When rutile-type osmium dioxide is calculated with PET-OMAD-S (machine-learned potential), the GH is 83.11 GPa, the aggregate Young's modulus Y (VRH) is 227.5 GPa, the elastic tensor component C11 is 307.9 GPa, the elastic tensor component C12 is 280.4 GPa, the elastic tensor component C13 is 217.8 GPa and the elastic tensor component C33 is 618.5 GPa.
We ran PET-OMAD-S (machine-learned potential) on BGaNP (P3m1, No. 156) and found that its GH is 109.5 GPa, its aggregate Young's modulus Y (VRH) is 267.5 GPa, its elastic tensor component C11 is 315.2 GPa, its elastic tensor component C12 is 87.12 GPa, its elastic tensor component C13 is 53.32 GPa and its elastic tensor component C33 is 425.5 GPa.